- RbLiTeS3 in Cmcm: r2SCAN+rVV10 conventional cell volume 577.9 Å³, number of formula units Z 4
- TeS in P1: DFT-PBEsol conventional cell volume (Z = 3) 157.2 Å³